DFT results

r2SCAN predicts that the (001) face of Y2Pt6Al in C2/m, No. 12 (3 Pt termination above Y) has a direction-averaged surface stress (tensile positive) of 1.0 N/m. r2SCAN gives the (100) face of LaPdGa in Pnma, No. 62 (La termination above Ga) a direction-averaged surface stress (tensile positive) of 1.1 N/m. r2SCAN gives the (010) surface of La5RuSn2 in Pbam (ending in La over Sn) a direction-averaged surface stress (tensile positive) of 0.3 N/m. r2SCAN predicts that the (110) face of Ti4GeSi7 in P-1, No. 2 (TiGe termination above Si) has a direction-averaged surface stress (tensile positive) of 2.6 N/m. r2SCAN+U gives the (110) surface of Ba4CoNbO8 in Cmmm (ending in half a plane of Co over BaO) a direction-averaged surface stress (tensile positive) of -0.2 N/m. r2SCAN gives the (01-12) face of Chevrel-phase BaMo6S8 (half a layer of S termination above Mo) a direction-averaged surface stress (tensile positive) of 0.6 N/m. r2SCAN predicts that the (11-20) face of ZrNb3O6 in R-3, No. 148 (O termination above O, NbO and NbO) has a direction-averaged surface stress (tensile positive) of -0.5 N/m. r2SCAN gives the (001) face of stannite Cu2BeSnS4 (half a layer of Cu termination above 2 S) a direction-averaged surface stress (tensile positive) of -0.3 N/m. r2SCAN gives the (001) face of ScRhAu2 in P4/mmm, No. 123 (half a layer of Au termination above ScRh) a direction-averaged surface stress (tensile positive) of 2.2 N/m. r2SCAN gives the (0001) face of YScZn2Sn2 in P63/mmc, No. 194 (half a layer of Y termination above Sn) a direction-averaged surface stress (tensile positive) of -0.3 N/m. r2SCAN predicts that the (001) face of ScCo2Si2 in I4/mmm, No. 139 (half a layer of Sc termination above Si) has a direction-averaged surface stress (tensile positive) of 0.4 N/m. r2SCAN+rVV10 gives the (110) surface of Rb4P21I in Cmcm (ending in half a plane of P over I) a direction-averaged surface stress (tensile positive) of 0.1 N/m. r2SCAN predicts that the (100) surface of Nb2(PO4)3 in C2/c (ending in O over PO) has a direction-averaged surface stress (tensile positive) of 0.4 N/m. r2SCAN gives the (10-10) face of Li4Ba in P63/mmc, No. 194 (2 Ba termination above 4 Li) a direction-averaged surface stress (tensile positive) of 0.1 N/m. r2SCAN gives the (110) surface of Ti2Ge3Si in C2221 (ending in half a plane of Ge over half a plane of Ge and 2 Ti) a direction-averaged surface stress (tensile positive) of 0.8 N/m. r2SCAN gives the (311) surface of rock-salt VN in Fm-3m (ending in half a plane of V over N) a direction-averaged surface stress (tensile positive) of 1.3 N/m.